Computed values

[r2SCAN] BaInIO6 (P312), at 600 K: median phonon MFP for thermal transport = 11 nm, thermal-conductivity-weighted median phonon group velocity = 2.3 km s⁻¹, median lifetime of heat-carrying phonons = 5.1 ps
[r2SCAN] LaY7O12 (No. 24), at a temperature of 600 K: median phonon MFP for thermal transport = 56 nm, thermal-conductivity-weighted median phonon group velocity = 3.2 km s⁻¹, median lifetime of heat-carrying phonons = 14 ps
[r2SCAN] A15 Mo3Sn, at a temperature of 300 K: median phonon MFP for thermal transport = 42 nm, thermal-conductivity-weighted median phonon group velocity = 2.7 km s⁻¹, median lifetime of heat-carrying phonons = 14 ps
[r2SCAN+U] orthorhombic Ni3(AsO4)2, at a temperature of 300 K: median phonon MFP for thermal transport = 81 nm, thermal-conductivity-weighted median phonon group velocity = 3.5 km s⁻¹, median lifetime of heat-carrying phonons = 21 ps